| compound | symmetry | system | method | calculated band-gap energy [eV] | measured |
|---|---|---|---|---|---|
| strontium niobium vanadium oxide Sr$_5$NbV$_3$O$_{15}$ | P3m1 | - | HSE06 | 3.23 | - |
| lithium vanadium molybdenum oxide LiVMoO$_6$ | P2$_1$/m | - | HSE06 | 4.09 | - |
| La3ONSe2 | C2/m | - | HSE06 | 2.69 | - |
| PbCm$_2$S$_4$ | I-42d | - | HSE06 | 2.77 | - |
| barium yttrium copper sulfide BaYCuS$_3$ | P2$_1$/m | - | r²SCAN | 0.97 | - |
| calcium scandium copper silicide CaScCu$_2$Si$_2$ | P-3m1 | on the lattice of CaScCu2Ge2 | HSE06 | 0.00 | - |
| LiBa$_4$CuO$_4$(CO$_3$)$_2$ | I-42m | - | HSE06 | 2.75 | - |
| LiBiF4 | I41/a | (001) surface, 8.4 Å film | r²SCAN | 5.06 | - |
| rubidium chromium vanadium sulfide Rb$_2$CrVS$_4$ | C2/c | - | HSE06 | 1.72 | - |
| nickel silicide Ni$_3$Si | I4/mmm | - | r²SCAN | 0.00 | Ni3Si (Pm-3m): band gap 0 eV (metallic, no gap) |
| sodium nickel oxide Na$_2$Ni$_5$O$_{10}$ | P-1 | - | HSE06 | 1.96 | - |
| Mg-Ti-Pt-Zn compound MgTiPtZn | F-43m | - | HSE06 | 0.00 | - |